Computed values

tetragonal LaHfIr<sub>2</sub> (space group P4/mmm, #123) by PET-OMat-S (machine-learned potential) → elastic tensor component C<sub>44</sub> 30.57 GPa, VRH Poisson's ratio 0.359, longitudinal sound velocity v<sub>l</sub> (polycrystalline) 3.708 km/s, polycrystalline transverse sound velocity 1.739 km/s, elastic-constant Debye temperature T<sub>D</sub> 214.4 K
cubic LiVPtHg (space group F-43m, #216) by optB88-vdW → elastic tensor component C<sub>44</sub> 49.06 GPa, VRH Poisson's ratio 0.410, longitudinal sound velocity v<sub>l</sub> (polycrystalline) 3.702 km/s, polycrystalline transverse sound velocity 1.448 km/s, elastic-constant Debye temperature T<sub>D</sub> 195.2 K
cubic SrAg<sub>2</sub>Y (space group Fm-3m, #225) by DFT (LDA) → elastic tensor component C<sub>44</sub> 26.31 GPa, VRH Poisson's ratio 0.329, longitudinal sound velocity v<sub>l</sub> (polycrystalline) 3.659 km/s, polycrystalline transverse sound velocity 1.848 km/s, elastic-constant Debye temperature T<sub>D</sub> 213.6 K
alpha-AgGaO2 (space group R-3m) by DFT (r2SCAN) → elastic tensor component C<sub>44</sub> 13.6 GPa, elastic tensor component C<sub>66</sub> 81.0 GPa